Calculations on intermetallic LaFe2Ni3 (space group P6/mmm) with r²SCAN yield a μ_La of -0.15 μ_B, a μ_Fe of 2.97 μ_B and a μ_Ni of 0.68 μ_B.

With HISS+SOC, we obtain for chalcopyrite CuBSe2 (space group I-42d) a lowest optical phonon frequency at Γ (imaginary shown as negative) of 80.18 cm^-1.

Calculations on the lithium chromium plutonium sulfide Li3Cr2PuS6 (space group C2/m) with r²SCAN yield an electron effective mass of 1.90 m0.

Calculations on La2Mg16Pd (space group R3m) with r²SCAN yield a Fermi-level DOS projected onto La 5d orbitals (per eV per La atom) of 1.72, a Fermi-level DOS projected onto La 4f orbitals (per eV per La atom) of 0.11 and a Fermi-level DOS projected onto Pd 4d orbitals (per eV per Pd atom) of 0.16.

With r²SCAN, we obtain for the magnesium yttrium iridium germanide MgYIr2Ge2 (space group P-3m1) a lowest optical phonon frequency at Γ (imaginary shown as negative) of 78.23 cm^-1.

With r²SCAN, we obtain for Li3TbBi2 (space group P-3m1) a lightness (L*) of 71, a color coordinate a* of 5, a CIELAB b* of -1 and a CIELAB chroma of 5.

With r²SCAN shifted to the HSE06 gap, we obtain for the bismuth ruthenium oxide BiRuO4 (space group Cmcm) a calculated optical absorption onset relative to E_g of 0.22 eV, a lowest photon energy with direct absorption coefficient α_dir ≥ 10 μm⁻¹ of 2.34 eV, an optical absorption coefficient for vertical transitions at a wavelength of 589 nm of 0.00 per μm and an ideal solar cell efficiency for a 0.5 μm thick absorber with direct absorption only of 16.5 %.

Calculations on the scandium indium oxide Sc2In4O9 (space group P-3c1) with r²SCAN yield a specific heat c_v at 298 K of 0.425 kJ/(kg K).

With HSE06 + spin-orbit coupling, we obtain for electrons in delafossite CuN2Nb a highest power factor normalised by the relaxation time at 300 K of 13 ×10¹⁰ W/(m K² s), a highest power factor normalised by the relaxation time at 600 K of 45 ×10¹⁰ W/(m K² s) and a highest power factor normalised by the relaxation time at 900 K of 88 ×10¹⁰ W/(m K² s).

Calculations on I4/mmm WSi2(101) on Pna21 ZnGeN2(100) with r²SCAN+rVV10 (remark: this method failed a lab check: work of separation) yield a W_sep of 2.30 J/m².

With r²SCAN, we obtain for a (101) slab of Al5AsBa4O12Si (space group I-4) (remark: may be polar) a surface energy σ of 1.1 J/m².

Calculations on C4FeO4 (space group Ibam) (in the unit cell of RuC4O4) with r²SCAN+rVV10 yield an average nearest-neighbour interatomic distance of 1.216 Å and a mean bond length between the Fe site and its 4 nearest neighbours of 1.794 Å.

Calculations on tetragonal Bi4O12Ti3 with r²SCAN yield a calculated E_g of 2.0 eV. In the lab, Bi4O12Ti3 (phase not stated) shows a band gap of 2.9 eV.

With r²SCAN, we obtain for a dilute Cu solute in 4H-Ag (space group P63/mmc) (remark: it replaces Ag) an impurity solution energy relative to its pure element of 0.43 eV, a solution enthalpy at the solid solubility limit of 0.43 eV and a volume change of -5.3 Å³ per solute atom.

Calculations on intermetallic MgGaAl (space group I41/amd) with r²SCAN yield a mean atomic volume of 18 Å³/atom.

Calculations on holes in tantalum tungsten oxide Ta2W2O11 (space group R-3m) with HSE06 + spin-orbit coupling yield a S (300 K, doping 1e+18 cm⁻³) of 792 μV K⁻¹, a S (300 K, doping 1e+19 cm⁻³) of 594 μV K⁻¹, a S (300 K, doping 1e+20 cm⁻³) of 395 μV K⁻¹ and a S (300 K, doping 1e+21 cm⁻³) of 197 μV K⁻¹.

Calculations on pyrite-type MgO2 with r²SCAN (remark: without LO-TO splitting) yield a highest optical phonon frequency at Γ of 909 cm^-1.

With r²SCAN+rVV10, we obtain for non-crystalline B20.2Si16.5O63.3 (remark: a learned potential made the glass; the cells have voids; this method failed its lab check; its conductivities tend to be low) an Allen-Feldman thermal conductivity at 600 K of 0.887 W m⁻¹ K⁻¹.

Calculations on BaLa2Mg3 (space group P4/mmm) with r²SCAN yield an unscreened Drude plasma frequency ħω_p of 2.83 eV, an unscreened plasma energy (minimum over polarisation directions) of 2.60 eV, a lowest volume plasmon energy E_p of 9.71 eV, a plasmonic quality factor −ε_1/ε_2 at 633 nm of 0.34, an opaque-surface solar absorptance α_sol of 41 % and a T_lum (film thickness 10 nm) of 31 %.

Calculations on Li_i in black P with r²SCAN+rVV10 with HSE06 band edges yield a transition level ε(0/+) measured from the VBM of 0.38 eV and a transition level ε(0/+) measured down from the CBM of 0.02 eV.

Calculations on a nearest-neighbor In_Sn–N_O pair in rutile O2Sn (space group P42/mnm) with PBE0 yield a binding energy E_b (isolated defects minus complex) for (In_Sn–N_O) (q = -1) formed from In_Sn (q = -1) + N_O (q = 0) of -0.10 eV.

With r²SCAN, we obtain for As2P2Zr7 (space group Imm2) an imaginary dielectric function ε_2 (interband only) at 3 eV of 14 and an imaginary dielectric function ε_2 (interband only) at 5 eV of 9.0.

With r²SCAN+rVV10 with HSE06 band edges, we obtain for tetragonal ZrO2 (001) on top of tetragonal ZnF2 (100) a valence band lineup (ZrO2 measured from ZnF2) of 1.51 eV and a conduction band lineup (ZrO2 measured from ZnF2) of 1.05 eV.

Calculations on Nb4W3Mo4 (space group C2/m) with r²SCAN yield a stiffness coefficient c11 of 371 GPa, a stiffness coefficient c12 of 179 GPa, a stiffness coefficient c13 of 200 GPa, a stiffness coefficient c22 of 376 GPa, a stiffness coefficient c23 of 193 GPa and a stiffness coefficient c33 of 348 GPa.

With r²SCAN+rVV10 shifted to the HSE06 gap, we obtain for C16H13BrO2S (space group P-1) a lowest photon energy with direct absorption coefficient α_dir ≥ 1 μm⁻¹ of 3.51 eV, a calculated optical absorption onset relative to E_g of 0.11 eV, a lowest photon energy with direct absorption coefficient α_dir ≥ 10 μm⁻¹ of 3.55 eV, an optical absorption coefficient for vertical transitions at a wavelength of 589 nm of 0.00 per μm and an ideal solar cell efficiency for a 0.5 μm thick absorber with direct absorption only of 1.3 %.

With r²SCAN, we obtain for RbAlO2 (space group Fd-3m) an E_f of -2.8 eV per atom.

With r²SCAN, we obtain for the vanadium gold carbide V4AuC3 (space group P63/mmc) a Fermi-level DOS projected onto V 3d orbitals (per eV per V atom) of 1.01, a Fermi-level DOS projected onto Au 5d orbitals (per eV per Au atom) of 0.13 and a Fermi-level DOS projected onto C 2p orbitals (per eV per C atom) of 0.054.

With r²SCAN, we obtain for intermetallic CoFe6Ni7 (space group P4/mmm) (pressure: 1.5 GPa) a lattice parameter a of 2.496 Å, a lattice constant c of 24.77 Å, a mass per unit volume of 8.663 g/cm3, an average nearest-neighbour interatomic distance of 2.489 Å and a mean bond length between the Co site and its 12 nearest neighbours of 2.475 Å.

With HSE, we obtain for C16H12BrNO2 (space group P-1) a calculated E_g of 3.7 eV.

Calculations on Ca3SnTe4 (space group P4/mmm) (at 300 K) with r²SCAN+rVV10 yield a cutoff frequency for 50% of the phonon heat transport in 100 nm grains of 61 cm^-1 and a cutoff frequency for 90% of the phonon heat transport in 100 nm grains of 100 cm^-1.

With r²SCAN, we obtain for intermetallic Ta2MnAl3 (space group P63/mmc) a ρλ product along the least favorable axis of 31.1 ×10⁻¹⁶ Ω m².

With r²SCAN, we obtain for ZrPd8Ga2 (space group C2/m) an avg. Bader charge (Zr) of 1.82 e, an avg. Bader charge (Pd) of -0.39 e and an avg. Bader charge (Ga) of 0.66 e.